{"compound": "trigonal SZn", "space_group": "P3m1, no. 156", "method": "r²SCAN with spin–orbit coupling", "VB spin splitting [meV]": 0.00, "conduction-band spin splitting [meV]": 0.00}
{"compound": "trigonal ordered Cs₀.₅K₀.₅SnBi", "space_group": "P3m1, no. 156", "method": "r²SCAN with spin–orbit coupling", "VB spin splitting [meV]": 150, "conduction-band spin splitting [meV]": 14, "spin-splitting strength α in the conduction band [eV Å]": 0.18}
{"compound": "Cs3Y2I9", "space_group": "P63/mmc", "method": "r²SCAN with spin–orbit coupling", "VB spin splitting [meV]": 0.00, "k-linear spin-splitting coefficient of the valence band [eV Å]": 0.00, "conduction-band spin splitting [meV]": 0.00, "spin-splitting strength α in the conduction band [eV Å]": 0.00}
{"compound": "orthorhombic AuCsTe", "space_group": "Pmma, no. 51", "method": "r²SCAN with spin–orbit coupling", "VB spin splitting [meV]": 0.00, "k-linear spin-splitting coefficient of the valence band [eV Å]": 0.00, "conduction-band spin splitting [meV]": 0.00, "spin-splitting strength α in the conduction band [eV Å]": 0.00}
{"compound": "rhombohedral AgAsP₂Se₆", "space_group": "R-3, no. 148", "method": "r²SCAN with spin–orbit coupling", "VB spin splitting [meV]": 0.00, "k-linear spin-splitting coefficient of the valence band [eV Å]": 0.00, "conduction-band spin splitting [meV]": 0.00, "spin-splitting strength α in the conduction band [eV Å]": 0.00}
{"compound": "NbTcS4", "space_group": "Pm", "method": "r²SCAN with spin–orbit coupling", "VB spin splitting [meV]": 0.00, "conduction-band spin splitting [meV]": 26, "spin-splitting strength α in the conduction band [eV Å]": 0.09}
{"compound": "monoclinic LaO₄V", "space_group": "P2₁/c, no. 14", "method": "r²SCAN with spin–orbit coupling", "VB spin splitting [meV]": 0.00, "k-linear spin-splitting coefficient of the valence band [eV Å]": 0.00, "conduction-band spin splitting [meV]": 0.00, "spin-splitting strength α in the conduction band [eV Å]": 0.00}
{"compound": "monoclinic O₆P₂SrTl₂", "space_group": "C2/m, no. 12", "method": "r²SCAN with spin–orbit coupling", "VB spin splitting [meV]": 0.00, "k-linear spin-splitting coefficient of the valence band [eV Å]": 0.00, "conduction-band spin splitting [meV]": 0.00, "spin-splitting strength α in the conduction band [eV Å]": 0.00}